First-principles data

Calculations on Y6ZnSe5 (C2/m) with GGA-PBEsol yield a conventional cell volume of 558.5 Å³ and a number of atoms in the cell of 24. Calculations on PdCr2Te6 (P-31m) with r²SCAN+rVV10 yield a conventional cell volume of 231.5 Å³, a number of atoms in the cell of 9 and a volume per atom of 25.72 Å³. With r²SCAN, we obtain for Cr2AlC (R-3m) a conventional cell volume (hexagonal axes) of 134.0 Å³ and a number of atoms in the cell of 12. Calculations on CdZnGa4O8 (F-43m) with GGA-PBEsol yield a conventional cell volume (56 atoms) of 614.9 Å³ and a volume per atom of 10.98 Å³. Calculations on AuAlSiO4 (I-4) with GGA-PBEsol yield a conventional cell volume of 189.3 Å³ and a number of atoms in the cell of 14. Calculations on rhombohedral B4C (R-3m) with vdW-DF3-opt2 yield a conventional cell volume (hexagonal axes) of 331.2 Å³ and a number of formula units Z of 9. With SevenNet-l3i5 (machine-learned potential), we obtain for Al7P4As2Sb (Cm) a conventional cell volume of 636.0 Å³ and a number of formula units Z of 2. With r²SCAN, we obtain for Np2Ni13Rh8B6 (Fm-3m) a conventional cell volume (Z = 4) of 1328 Å³ and a volume per atom of 11.45 Å³. With PET-MAD-S 1.6 (machine-learned potential), we obtain for orthorhombic BaCl2 (Pnma) a conventional cell volume of 355.8 Å³ and a number of atoms in the cell of 12. With GGA-PBE, we obtain for HfO2 (P42/nmc) a conventional cell volume of 66.93 Å³ and a number of formula units Z of 2. Calculations on Ta4AlC2S (P-6m2) with r²SCAN yield a conventional cell volume (Z = 1) of 111.7 Å³. With GGA-PBEsol, we obtain for AgAuCu2In8 (I4/mmm) a conventional cell volume (24 atoms) of 525.0 Å³. Calculations on In2Al2PSb3 (P4mm) with r²SCAN yield a conventional cell volume of 199.2 Å³, a number of atoms in the cell of 8 and a volume per atom of 24.90 Å³. With LDA, we obtain for HP3-SiS2 a conventional cell volume (12 atoms) of 245.9 Å³ and a volume per atom of 20.49 Å³. With r²SCAN, we obtain for Ta5Mo (Cmmm) a conventional cell volume of 211.5 Å³, a number of atoms in the cell of 12 and a volume per atom of 17.63 Å³. With r²SCAN, we obtain for Cu2CdSnSe4 (Fmm2) a conventional cell volume of 787.1 Å³ and a number of formula units Z of 4. With r²SCAN, we obtain for CuO2 (P4_2/mnm) a conventional cell volume of 55.56 Å³ and a number of formula units Z of 2. With GGA-PBEsol, we obtain for LaAlO3 (P3m1) a conventional cell volume (5 atoms) of 64.98 Å³. Calculations on CuGeO2 (P4/nmm) with rVV10 yield a conventional cell volume (8 atoms) of 116.8 Å³. Calculations on InGaN2 (Cm) with GFN1-xTB (tight binding) yield a conventional cell volume of 238.8 Å³ and a number of formula units Z of 4. Calculations on Ir2Cu2Ag (C2/m) with HSE03 yield a conventional cell volume of 139.9 Å³, a number of atoms in the cell of 10 and a volume per atom of 13.99 Å³. With r²SCAN+rVV10, we obtain for Pb2Sb2O4ICl (Amm2) a conventional cell volume of 406.0 Å³ and a number of formula units Z of 2. With HISS, we obtain for CsKIn2Pb2 (P4mm) a conventional cell volume of 230.0 Å³ and a number of atoms in the cell of 6. Calculations on Ti2RuAl (P4/mmm) with GGA-PBE yield a conventional cell volume (4 atoms) of 61.42 Å³. Calculations on YTiBr2Cl4 (P1) with rVV10 yield a conventional cell volume of 227.1 Å³, a number of atoms in the cell of 8 and a volume per atom of 28.38 Å³. With rev-vdW-DF2, we obtain for GeAsSe (Pnna) a conventional cell volume of 619.6 Å³ and a number of atoms in the cell of 24. With PBE+D3(BJ), we obtain for ZrTaS4 (P2/m) a conventional cell volume of 119.6 Å³ and a number of atoms in the cell of 6. With GGA-PBE, we obtain for YMgGa (P-62m) a conventional cell volume (Z = 3) of 204.4 Å³. Calculations on Pu4SbP3 (Pm-3m) with r²SCAN yield a conventional cell volume of 201.7 Å³ and a number of atoms in the cell of 8. With GGA-PBEsol, we obtain for Sr2AlFeO6 (P4/mmm) a conventional cell volume (Z = 1) of 107.6 Å³. With r²SCAN+rVV10, we obtain for Pb4AtI7 (Cm) a conventional cell volume (24 atoms) of 1025 Å³. Calculations on KZnHfF7 (Cmcm) with GGA-PBE yield a conventional cell volume (Z = 4) of 588.4 Å³.